Computed values

According to DFT-PBE, Cr2BiAuO6 (space group Pmm2, no. 25) has a density of states N(E) averaged over approximately EF ± 0.2 eV of 0.319 states/eV per atom, a DOS spin polarization near EF of 100 % and a largest single-site spin moment (m_max) of 2.169 Bohr magnetons.
According to DFT (LDA), Nb2CN (space group P4/mmm, no. 123) has a density of states N(E) averaged over approximately EF ± 0.2 eV of 0.406 states/eV per atom, a mean Fermi speed of 8.472 10⁵ m/s, a shear modulus (VRH average) of 198.5 GPa, an E_VRH of 499.0 GPa, an elastic stiffness c11 of 589.1 GPa and an elastic stiffness c12 of 298.9 GPa.
At the DFT-PBE level, D022 TaAl3 (space group I4/mmm) shows a density of states N(E) averaged over approximately EF ± 0.2 eV of 0.165 states/eV per atom and a mean Fermi speed of 3.481 10⁵ m/s.
According to DFT-PBEsol, NbHfCN (space group P4/mmm) has a density of states N(E) averaged over approximately EF ± 0.2 eV of 0.350 states/eV per atom, a mean Fermi speed of 8.012 10⁵ m/s, a shear modulus (VRH average) of 191.3 GPa, an E_VRH of 472.7 GPa, an elastic stiffness c11 of 564.0 GPa and an elastic stiffness c12 of 233.1 GPa.
According to DFT-r2SCAN, α-Sn (+4.5% biaxial strain in (001), no Poisson relaxation) has a density of states N(E) averaged over approximately EF ± 0.2 eV of 0.072 states/eV per atom, an energy difference ΔE with respect to the unstrained lattice of 38.70 meV/atom and a mean biaxial stress (tension positive) of 3.475 GPa.
According to DFT-r2SCAN, TiMoC2 (space group P-3m1, no. 164) has a density of states N(E) averaged over approximately EF ± 0.2 eV of 0.403 states/eV per atom and a mean Fermi speed of 3.508 10⁵ m/s.
According to RPBE, 1T-TiLiS2 has a density of states N(E) averaged over approximately EF ± 0.2 eV of 0.568 states/eV per atom and a mean Fermi speed of 3.364 10⁵ m/s.
At the optB88-vdW level, an ultrathin sheet of HfSeTe (2L, θ = 180°, Te atop Te) shows a density of states N(E) averaged over approximately EF ± 0.2 eV of 0.217 states/eV per atom.
At the DFT-PBEsol level, face-centered cubic Hf shows a density of states N(E) averaged over approximately EF ± 0.2 eV of 1.413 states/eV per atom, a mean Fermi speed of 4.837 10⁵ m/s, a shear modulus (VRH average) of 47.97 GPa, an E_VRH of 125.5 GPa, an elastic stiffness c11 of 147.1 GPa and an elastic stiffness c12 of 90.20 GPa. Experiment gives Hf (P63/mmc) a shear modulus of 56 GPa (293 K). Experiment gives Hf (hcp, P63/mmc) a Young's modulus of 138 GPa.
At the DFT-PBEsol level, niccolite (NiAs) shows a density of states N(E) averaged over approximately EF ± 0.2 eV of 0.567 states/eV per atom, an unscreened plasma energy averaged over polarisation directions of 6.496 eV, a Drude plasma frequency for light polarized in the basal plane of 6.446 eV, a free-carrier plasma energy in the c direction of 6.595 eV, a mean ρ0 × λ over crystal directions of 8.163 10⁻¹⁶ Ω m² and a ρλ perpendicular to the c-axis of 8.408 10⁻¹⁶ Ω m².
At the DFT-PBE level, B2 LuAu (space group Pm-3m) shows a density of states N(E) averaged over approximately EF ± 0.2 eV of 0.472 states/eV per atom, a mean Fermi speed of 7.187 10⁵ m/s, an unscreened plasma energy averaged over polarisation directions of 5.889 eV and a mean ρ0 × λ over crystal directions of 11.46 10⁻¹⁶ Ω m².
At the AM05 level, Mo2CGe (space group P63/mmc, no. 194) shows a density of states N(E) averaged over approximately EF ± 0.2 eV of 0.554 states/eV per atom.